Calculated properties

r2SCAN+SOC run on Cr₂Ta (Fd3̄m, #227) finished: cell volume V = 327.3 Å³, number of atoms in the cell = 24
rev-vdW-DF2 run on NbS3-I (P-1) finished: cell volume V (16 atoms) = 304.4 Å³
r2SCAN+rVV10 run on Ni₃Sb₄Ti (P3m1, #156) finished: cell volume V = 1493 Å³, number of atoms in the cell = 80
r2SCAN+rVV10 run on RbNdSe2 (R-3m) finished: cell volume V (hexagonal axes, 12 atoms) = 386.3 Å³
LDA run on InO₄ScZn (R3m, #160) finished: cell volume V (hexagonal axes, Z = 3) = 256.8 Å³
r2SCAN+rVV10 run on ordered In₁.₂Ga₀.₈Te₅ (P4/m, #83) finished: cell volume V (70 atoms) = 2326 Å³, volume per atom = 33.23 Å³
PBE run on Ba2ZrTiO6 (Pmm2) finished: cell volume V = 142.7 Å³, number of atoms in the cell = 10
r2SCAN+rVV10 run on NiSiTh (I4₁md, #109) finished: cell volume V = 230.8 Å³, number of formula units Z = 4, volume per atom = 19.23 Å³
SevenNet-0 (machine-learned potential) run on LuSnSbO6 (P312) finished: cell volume V (Z = 1) = 116.9 Å³, volume per atom = 12.99 Å³
rVV10 run on molybdenum disulfide (MoS₂) (R3̄m, #166) finished: cell volume V (hexagonal axes, 9 atoms) = 178.4 Å³
PBE run on Hf₂O₈SiZr (Cm, #8) finished: cell volume V (24 atoms) = 312.8 Å³, volume per atom = 13.03 Å³
PBEsol run on alpha-cristobalite germanium dioxide (P4₁2₁2, #92) finished: cell volume V (12 atoms) = 178.2 Å³, volume per atom = 14.85 Å³
LAK run on hexagonal cesium cadmium bromide finished: cell volume V (10 atoms) = 354.7 Å³, volume per atom = 35.47 Å³
HSE12s run on Al₃As₃GaP (Cm, #8) finished: cell volume V = 355.7 Å³, number of formula units Z = 2
PET-OMAD-S (machine-learned potential) run on Pt₃S₂Se₃Te (R3, #146) finished: cell volume V (hexagonal axes, Z = 3) = 543.7 Å³, volume per atom = 20.14 Å³
r2SCAN run on ScTi2N2 (Immm) finished: cell volume V (Z = 2) = 123.3 Å³